DFT results

Compound  Space group  Functional  Conventional cell volume [Å³]  Number of atoms in the cell
VMnB8  C2/m  DFT-r2SCAN  149.4  20
CaIr2P2  P3_221  DFT-r2SCAN  267.4  15